DFT results

* tetragonal GdMg2Sn in P4/mmm, tetragonal: r²SCAN magnetic moment per formula unit 0.00 μB
* RbSrFeBr5 in C2/c: r²SCAN+U+rVV10 magnetic moment per formula unit 0.00 μB
* Sc5Se2S6 in P4332: r²SCAN+rVV10 magnetic moment per formula unit 0.00 μB
* monoclinic Ag2In2TeSe3 in C2, monoclinic: HSE06+D3 magnetic moment per formula unit 0.00 μB
* Mg2CdAs2 in P3m1: r²SCAN+rVV10 magnetic moment per formula unit 0.00 μB
* monoclinic InTa9O24 in C2/c, monoclinic: r²SCAN magnetic moment per formula unit 0.00 μB
* triclinic Pb2Sc4HfO12 in P-1, triclinic: r²SCAN magnetic moment per formula unit 0.00 μB
* trigonal GdFe3(BO3)4 in P3_121, trigonal: r²SCAN+U magnetic moment per formula unit 0.00 μB
* tetragonal ZrFe4Zn8 in I4/mmm, tetragonal: r²SCAN magnetic moment per formula unit 0.00 μB
* tetragonal PbGa2Te4 in I422, tetragonal: r²SCAN+rVV10 magnetic moment per formula unit 0.00 μB
* tetragonal GaVS2Se2 in P-4m2, tetragonal: PBE+D3(BJ) (remark: another spin order may be lower) magnetic moment per formula unit 0.97 μB
* tetragonal LaAgOSe in P4/nmm, tetragonal: r²SCAN+D4 magnetic moment per formula unit 0.00 μB
* rhombohedral TiOsSi6 in R-3, rhombohedral: r²SCAN magnetic moment per formula unit 0.00 μB
* NaBiO3 in R3c: r²SCANh magnetic moment per formula unit 0.00 μB
* tetragonal MnNi5In4 in P4/mmm, tetragonal: r²SCAN (remark: another spin order may be lower) magnetic moment per formula unit 4.51 μB
* orthorhombic KLiNiP2 in Cmcm, orthorhombic: r²SCAN magnetic moment per formula unit 0.00 μB
* trigonal CaGe2 in P-3m1, trigonal: r²SCAN magnetic moment per formula unit 0.00 μB
* hexagonal Pd6Si2As in P-62m, hexagonal: r²SCAN magnetic moment per formula unit 0.00 μB
* CuCrAsI in R3m: RPBE (remark: another spin order may be lower) magnetic moment per formula unit 3.0 μB
* hexagonal Ta2Mn3Si in P6_3/mmc, hexagonal: r²SCAN (remark: other calculations of this phase find no net moment) magnetic moment per formula unit 3.59 μB
* cubic Cs2NaNiF6 in Fm-3m, cubic: HSE (remark: another spin order may be lower) magnetic moment per formula unit 1.0 μB
* cubic MnRhPtAl in F-43m, cubic: GGA-PBEsol (remark: another spin order may be lower) magnetic moment per formula unit 4.53 μB
* tetragonal Tl2CuNiCl6 in I4/mmm, tetragonal: r²SCAN+U magnetic moment per formula unit 0.00 μB
* AlNbO3 in P-6m2: r²SCAN magnetic moment per formula unit 0.00 μB
* rhombohedral NiFe in R-3m, rhombohedral: GGA-PBEsol magnetic moment per formula unit 3.15 μB
* monoclinic CaMgCo3O8 in Cm, monoclinic: N12 (remark: another spin order may be lower) magnetic moment per formula unit 3.00 μB
* In8W(PF6)7F6 in P-1: r²SCAN (remark: the magnetic order is undecided) magnetic moment per formula unit 1.00 μB
* trigonal Mg2CdCo3O6 in P3m1, trigonal: optB88-vdW (remark: another spin order may be lower) magnetic moment per formula unit 9.00 μB
* tetragonal Tl3Mn2Br2Cl5 in I4/mmm, tetragonal: r²SCAN+U+rVV10 magnetic moment per formula unit 0.00 μB
* tetragonal SrAg8Ga4 in I4/mmm, tetragonal: r²SCAN magnetic moment per formula unit 0.00 μB
* hexagonal Rb3Mo2Cl9 in P6_3/mmc, hexagonal: r²SCAN+U+rVV10 magnetic moment per formula unit 0.00 μB
* tetragonal VFe4Ir15 in P4/mmm, tetragonal: r²SCAN magnetic moment per formula unit 0.00 μB